First-principles data

Crystal  Symmetry  Theory  Result
CNNbV  R3m, rhombohedral  PBE  unit cell volume (hexagonal axes, 12 atoms) 120.8 Å³; volume per atom 10.07 Å³
MoRu  Pm-3m, cubic  MS0  unit cell volume 29.66 Å³; number of atoms in the cell 2
CGeSn2  R3m, rhombohedral  PBEsol  unit cell volume (hexagonal axes) 523.4 Å³; number of formula units Z 6; volume per atom 21.81 Å³
CaLi  Pm-3m  LDA  unit cell volume 57.50 Å³; number of formula units Z 1; volume per atom 28.75 Å³
anti-K2NiF4-type As2Ca4O  -  r2SCAN  unit cell volume (Z = 2) 316.3 Å³; volume per atom 22.59 Å³
VRu3  Pm-3m  r2SCAN  unit cell volume 53.80 Å³; number of formula units Z 1
F6MnZn  R-3, rhombohedral  r2SCAN  unit cell volume (hexagonal axes, Z = 3) 280.3 Å³
AsIn2P  P-4m2, tetragonal  HSE06  unit cell volume 108.2 Å³; number of formula units Z 1
antiperovskite Ca3OSn  Pm-3m, cubic  r²SCANh  unit cell volume (Z = 1) 111.8 Å³
HgSnTe3Zn  Cm, monoclinic  MACE-MPA-0+D3(BJ) (machine-learned potential)  unit cell volume 411.1 Å³; number of formula units Z 2
WO3  Pm-3m  PBEsol  unit cell volume 55.21 Å³; number of atoms in the cell 4
CuZr2As3  P-4m2  PBEsol  unit cell volume (6 atoms) 107.2 Å³
CsIBr2  R-3m  PBEsol+D4  unit cell volume (hexagonal axes, Z = 3) 438.9 Å³; volume per atom 36.58 Å³
HfMg2Zn2Zr7  I4mm, tetragonal  vdW-DF2  unit cell volume 546.5 Å³; number of formula units Z 2; volume per atom 22.77 Å³
Al6GdY2Zn6  Fmmm, orthorhombic  PBEsol  unit cell volume 1075 Å³; number of atoms in the cell 60; volume per atom 17.91 Å³
PdNi6  C2/m  PET-OMat-S (machine-learned potential)  unit cell volume 160.9 Å³; number of atoms in the cell 14; volume per atom 11.49 Å³
cinnabar-type mercury selenide  P3121, trigonal  MACE-MPA-0 (machine-learned potential)  unit cell volume (Z = 3) 175.3 Å³
C3Cr2Nb2  P4/mmm, tetragonal  PBEsol  unit cell volume (7 atoms) 76.16 Å³
CsBeBrCl2  Cc  PET-OMat-S (machine-learned potential)  unit cell volume (20 atoms) 689.6 Å³
Ag2Br6IRb  P1, triclinic  r²SCAN+rVV10  unit cell volume (10 atoms) 334.4 Å³
F4GeMg  Amm2, orthorhombic  PET-MAD-S 1.6 (machine-learned potential)  unit cell volume (12 atoms) 144.1 Å³
Ba2Pd12Bi7  P-3  r2SCAN  unit cell volume (Z = 1) 466.6 Å³
CaIrNiSi2  I-4m2, tetragonal  r2SCAN  unit cell volume (10 atoms) 159.2 Å³
RuSi2  Fm-3m  PBEsol  unit cell volume 180.5 Å³; number of formula units Z 4